We ran DFT (r2SCAN) on rhombohedral LaAgTi₂O₆ [R32] and found that its E_form is -2.98 eV per atom. When orthorhombic YTiB₄ [Pmma] (superlattice period 2 + 2) is calculated with PET-OMat-S (machine-learned potential), the E_form is -0.70 eV per atom.